DFT results

When VWCS (R3m) is calculated with RPBE, the unit cell volume (hexagonal axes, Z = 3) is 151.7 Å³ and the volume per atom is 12.64 Å³.
When MgZr4Al3C5Bi2 (P-6m2) is calculated with DFT (r2SCAN), the unit cell volume (Z = 1) is 246.0 Å³.
We ran r2SCAN+U on AlWF₆ (aluminum tungsten fluoride) (P-1) and found that its unit cell volume is 197.8 Å³ and its number of formula units Z is 2.
When ordered Cs₀.₅K₀.₅Au (C2/c) is calculated with DFT (r2SCAN), the unit cell volume (32 atoms) is 1161 Å³.
We ran PET-OMAD-S+D3(BJ) (machine-learned potential) on Au₂AlBSe₄ (I-4) and found that its unit cell volume is 327.7 Å³, its number of formula units Z is 2 and its volume per atom is 20.48 Å³.
When Nd4SmTbTa2N8 (C2) is calculated with DFT (r2SCAN), the unit cell volume is 463.7 Å³ and the number of atoms in the cell is 32.
When ErCr4Al8 (I4/mmm) is calculated with DFT (r2SCAN), the unit cell volume is 418.3 Å³ and the number of formula units Z is 2.
When BaCeInBr₆ (barium cerium indium bromide) (P-31c) is calculated with r2SCAN+U, the unit cell volume is 747.5 Å³ and the number of formula units Z is 2.
We ran DFT (r2SCAN) on Ag₂HgGeTe₄ (I-4) and found that its unit cell volume is 517.0 Å³ and its number of atoms in the cell is 16.
When ZrTaSi₂ (zirconium tantalum silicide) (Pmc2₁) is calculated with DFT (PBEsol), the unit cell volume (Z = 2) is 128.2 Å³.
When Gd₂Nb₃Ge₄ (gadolinium niobium germanide) (Pnma) is calculated with DFT (r2SCAN), the unit cell volume (Z = 4) is 688.3 Å³ and the volume per atom is 19.12 Å³.
When intermetallic Y₃Ag₂Zn₄ (C2/m) is calculated with DFT (r2SCAN), the unit cell volume (Z = 2) is 372.8 Å³.
We ran DFT (PBEsol) on ordered W₀.₇₅Mo₀.₂₅ (P2/m) and found that its unit cell volume (4 atoms) is 62.41 Å³.
When Xe (Fm-3m) is calculated with PBEsol+D3(BJ)-ATM+SOC, the unit cell volume is 219.2 Å³ and the number of atoms in the cell is 4.
When Ag8Cu8Zn8Sn7TcSe32 (C2) is calculated with r2SCAN+rVV10, the unit cell volume is 3080 Å³ and the number of atoms in the cell is 128.
When ordered In₀.₅Al₀.₅P (P-4m2) is calculated with SevenNet-0 (machine-learned potential), the unit cell volume (4 atoms) is 93.81 Å³ and the volume per atom is 23.45 Å³.